Zn2PbSe4 in I-4 was studied in PBEsol, where its enthalpy of formation equals -0.38 eV atom⁻¹. AlCd7 in Fm-3m was studied in HSE06, where its enthalpy of formation equals 0.05 eV atom⁻¹. Within HSE06, monoclinic Cu2SiS3 is found to have an enthalpy of formation of -0.58 eV atom⁻¹. MnFe3Co3Pt in P4mm was studied in LDA (remark: not the ground state; doubtful), where its enthalpy of formation equals -0.03 eV atom⁻¹. Within r2SCAN+rVV10, BiIn3Mg in P-1 is found to have an enthalpy of formation of -0.02 eV atom⁻¹. TaPd in R-3m was studied in LDA+SOC, where its enthalpy of formation equals -0.16 eV atom⁻¹. LiSbSe2 in I4_1/amd was studied in r2SCAN+rVV10, where its enthalpy of formation equals -0.71 eV atom⁻¹. Hf5Al in Cmmm was studied in RPA@r2SCAN, where its enthalpy of formation equals -0.11 eV atom⁻¹. Rb2BaSn2Se4 in C2/m was studied in SevenNet-l3i5 (machine-learned potential), where its enthalpy of formation equals -1.06 eV atom⁻¹. Ni2Mo in P6/mmm was studied in PBEsol, where its enthalpy of formation equals -0.09 eV atom⁻¹. Within r2SCAN, LiVO8I2 in P2_1/c is found to have an enthalpy of formation of -1.22 eV atom⁻¹. InMnTi2 in P4/mmm was studied in MACE-MPA-0 (machine-learned potential) (remark: doubtful: it relaxed to a cell whose proportions differ from the given one's by over 8%), where its enthalpy of formation equals -0.24 eV atom⁻¹. Within r2SCAN+rVV10, NaInBr4 in I-4 is found to have an enthalpy of formation of -1.40 eV atom⁻¹. AlGaPdNi in P4mm was studied in r2SCAN, where its enthalpy of formation equals -0.62 eV atom⁻¹. Within r2SCAN, IrRe5Ti6 in Immm is found to have an enthalpy of formation of -0.58 eV atom⁻¹. Mo6AuTe6 in C2 was studied in r2SCAN+rVV10, where its enthalpy of formation equals -0.21 eV atom⁻¹. Ga12PdTb4 in Im-3m was studied in r2SCAN, where its enthalpy of formation equals -0.66 eV atom⁻¹. Within PBEsol, Cu4RhMo in F-43m is found to have an enthalpy of formation of 0.12 eV atom⁻¹. InZnMg3 in C2/m was studied in r2SCAN, where its enthalpy of formation equals -0.07 eV atom⁻¹. Al3CuRh in I4mm was studied in optB88-vdW, where its enthalpy of formation equals -0.46 eV atom⁻¹. A random alloy of In0.375Ga0.625Se in P-6m2 was studied in r2SCAN+rVV10, where its enthalpy of formation equals -0.66 eV atom⁻¹. YScNi2Sb2 in Pm was studied in r2SCAN, where its enthalpy of formation equals -0.97 eV atom⁻¹. Within r2SCAN, Au4Pd3Zr in Immm is found to have an enthalpy of formation of -0.45 eV atom⁻¹. Within PBEsol, PbTiScN in P-6m2 is found to have an enthalpy of formation of -1.17 eV atom⁻¹.